formula & space group & system & functional & remark & result & expt. \\
\hline
In6Te5S & - & sheet & DFT-PBE & - & mean distance to the nearest neighbour 2.760 Å; height between the outermost atoms 5.686 Å; lattice constant a 7.419 Å; mean distance from Te to its 3 nearest neighbours 2.869 Å; mean distance from S to its 3 nearest neighbours 2.582 Å & - \\
NiGa2 & P-3m1 & - & DFT (LDA) & - & density of states within about 0.2 eV of the Fermi level 0.428 states/eV per atom & - \\
hexagonal LaTiGe$_3$ & #194 & - & phonons alone in r2SCAN, at 300 K & - & mean free path of electrons at 300 K in r2SCAN 13.0 nm & - \\
Y2ScAlN4 & R3m & (11-20) surface, 6.6 Å film & PET-OMAD-S (machine-learned potential) & - & surface energy 1.9 J/m² & - \\
rock salt SrSe & #225 & - & GW (G₀W₀@PBE) & - & calculated band gap 3.5 eV & optical gap = 3.73 eV (NaCl type, 300 K, absorption edge) \\
LiGaSiO4 & Imma & - & DFT-r2SCAN & - & net moment 0.0 μB per atom & - \\
tetragonal GaIn$_2$P$_3$ & #119 & - & DFT-PBEsol & - & volume 24 Å³ per atom & - \\
Li3Mn2GeAs & P4mm & - & DFT-r2SCAN & - & energy above competing phases 48 meV/atom & - \\
AuBe5-type ZrNi$_5$ & - & - & DFT-r2SCAN & - & largest atomic moment 0.70 μB; magnetisation 0.25 T; size of the spin polarisation at Fermi level 61 %; lead of parallel spins over the best other order 63.4 meV per magnetic atom & - \\
NaCuSe & P4/nmm & - & PBE+D3(BJ)+U & - & lowest optical phonon at the zone centre (negative if imaginary) 69.15 cm⁻¹ & - \\
Hg2Zn2S3Se & P3m1 & - & PET-OMAD-S (machine-learned potential) & - & energy of formation -0.4 eV per atom & - \\
monoclinic Li$_2$GeO$_3$ & #9 & - & DFT-r2SCAN & without LO-TO splitting & top optical phonon 809 cm⁻¹ & - \\